Calculated properties

With DFT-r2SCAN, we obtain for intermetallic Rh6CuGa5 [Cmmm, No. 65] an energy above hull of 0.0 meV/atom, a cohesive energy of 4.90 eV/atom, a states at Fermi level of 0.24 per eV per atom, an unenhanced Sommerfeld coefficient of 6.8 mJ/(mol K²) and a density of 10.68 g/cm³.
Calculations on Ca2RhPt3Ge4 (calcium rhodium platinum germanide) [P-4m2, No. 115] with DFT-r2SCAN yield an energy above hull of 3 meV/atom, a cohesive energy of 5.07 eV/atom, a states at Fermi level of 0.34 per eV per atom, an unenhanced Sommerfeld coefficient of 8.1 mJ/(mol K²), a density of 9.57 g/cm³ and a formation energy with spin-orbit coupling of -0.838 eV/atom.
With DFT-r2SCAN, we obtain for Zr2CrNi9 [P4/mmm] an energy above hull of 61 meV/atom, a cohesive energy of 4.97 eV/atom, a states at Fermi level of 0.66 per eV per atom, an unenhanced Sommerfeld coefficient of 18.7 mJ/(mol K²) and a density of 8.63 g/cm³.
With DFT-r2SCAN, we obtain for intermetallic V2Pd8Zn [C2/m, No. 12] an energy above hull of 41 meV/atom, a cohesive energy of 4.26 eV/atom, a states at Fermi level of 0.70 per eV per atom, an unenhanced Sommerfeld coefficient of 18.3 mJ/(mol K²) and a density of 10.55 g/cm³.
Calculations on SrCuZnGe2 (strontium copper zinc germanide) [I-4m2, No. 119] with DFT-r2SCAN yield an energy above hull of 0.0 meV/atom, a cohesive energy of 3.41 eV/atom, a states at Fermi level of 0.22 per eV per atom, an unenhanced Sommerfeld coefficient of 2.55 mJ/(mol K²) and a density of 6.27 g/cm³.
Calculations on intermetallic Y2MnNi2 [Immm, No. 71] with DFT-r2SCAN yield an energy above hull of 8 meV/atom, a cohesive energy of 4.46 eV/atom, a states at Fermi level of 0.78 per eV per atom, an unenhanced Sommerfeld coefficient of 9.20 mJ/(mol K²) and a density of 6.17 g/cm³.
Calculations on Au3In2Ga2 [C2/m] with DFT-r2SCAN yield an energy above hull of 90 meV/atom, a cohesive energy of 3.14 eV/atom, a states at Fermi level of 0.33 per eV per atom, an unenhanced Sommerfeld coefficient of 5.46 mJ/(mol K²), a density of 10.94 g/cm³ and a formation energy with spin-orbit coupling of -0.191 eV/atom.
With DFT-r2SCAN, we obtain for ScFeNiGe2 (scandium iron nickel germanide) [I-4m2, No. 119] an energy above hull of 93 meV/atom, a cohesive energy of 4.67 eV/atom, a states at Fermi level of 0.48 per eV per atom, an unenhanced Sommerfeld coefficient of 5.65 mJ/(mol K²) and a density of 6.62 g/cm³.
Calculations on CaCoNb2N4 (calcium cobalt niobium nitride) [Cmcm, No. 63] with DFT-r2SCAN yield an energy above hull of 46 meV/atom, a cohesive energy of 5.90 eV/atom, a states at Fermi level of 0.10 per eV per atom, an unenhanced Sommerfeld coefficient of 2.00 mJ/(mol K²) and a density of 6.31 g/cm³.
Calculations on CaCuMg6O8 (calcium copper magnesium oxide) [P4/mmm, No. 123] with r²SCAN+U yield an energy above hull of 102 meV/atom, a states at Fermi level of 0.04 per eV per atom, an unenhanced Sommerfeld coefficient of 1.6 mJ/(mol K²) and a density of 3.94 g/cm³.
With DFT-r2SCAN, we obtain for intermetallic VMoPt2 [Cmmm, No. 65] an energy above hull of 46 meV/atom, a cohesive energy of 5.88 eV/atom, a states at Fermi level of 0.77 per eV per atom, an unenhanced Sommerfeld coefficient of 7.32 mJ/(mol K²), a density of 15.12 g/cm³ and a formation energy with spin-orbit coupling of -0.463 eV/atom.
Calculations on intermetallic Sr2IrIn3 [P6_3/mmc, No. 194] with DFT-r2SCAN yield an energy above hull of 58 meV/atom, a cohesive energy of 3.49 eV/atom, a states at Fermi level of 0.45 per eV per atom, an unenhanced Sommerfeld coefficient of 6.36 mJ/(mol K²), a density of 7.85 g/cm³ and a formation energy with spin-orbit coupling of -0.507 eV/atom.
Calculations on La3AlGe (lanthanum aluminum germanide) [C2/m, No. 12] with DFT-r2SCAN yield an energy above hull of 79 meV/atom, a cohesive energy of 4.42 eV/atom, a states at Fermi level of 0.50 per eV per atom, an unenhanced Sommerfeld coefficient of 5.85 mJ/(mol K²) and a density of 5.62 g/cm³.
Calculations on Tb3Ru4Si12 [Cmce] with DFT-r2SCAN yield an energy above hull of 3 meV/atom, a states at Fermi level of 0.21 per eV per atom, an unenhanced Sommerfeld coefficient of 9.5 mJ/(mol K²) and a density of 6.65 g/cm³.
With DFT-r2SCAN, we obtain for TiFeP (titanium iron phosphide) [P2_1/m, No. 11] an energy above hull of 21 meV/atom, a cohesive energy of 5.23 eV/atom, a states at Fermi level of 0.49 per eV per atom, an unenhanced Sommerfeld coefficient of 3.51 mJ/(mol K²) and a density of 5.95 g/cm³.
With DFT-r2SCAN, we obtain for Ag5Zn2Ga12 [C2/m] an energy above hull of 133 meV/atom, a cohesive energy of 2.59 eV/atom, a states at Fermi level of 0.28 per eV per atom, an unenhanced Sommerfeld coefficient of 12.3 mJ/(mol K²) and a density of 7.10 g/cm³.